Simulation summary

Crystal; Space group; Case; Theory; Result
Al6As5Sb; Pmm2; -; DFT (PBEsol); "hole mass (harmonic mean over directions) 0.331 m_e; shear modulus (Hill average) 37.43 GPa; Young's modulus (Hill average) 94.97 GPa; Poisson's ratio (Hill average) 0.269; Vickers hardness (empirical estimate) 5.652 GPa"
LiMnVF6; P42nm, tetragonal; T = 300 K; r2SCAN+U; "frequency below which heat is carried (50%) 65 cm-1; frequency below which heat is carried (90%) 187 cm-1"
NiPdAu2Bi6; P21/c, monoclinic; -; r2SCAN+rVV10; "states at the Fermi level per eV per atom of its element (Ni 3d) 0.43; states at the Fermi level per eV per atom of its element (Pd 4d) 0.24; states at the Fermi level per eV per atom of its element (Au 5d) 0.11; states at the Fermi level per eV per atom of its element (Bi 6s) 0.044; states at the Fermi level per eV per atom of its element (Bi 6p) 0.51"
In3BiSe; P21/m, monoclinic; -; r2SCAN+rVV10; "sunlight absorbed by an opaque piece 47 %; daylight through a 10 nm film 17 %; width of hyperbolic range 0.00 eV; mean interband ε2 from 800 to 2500 nm 19"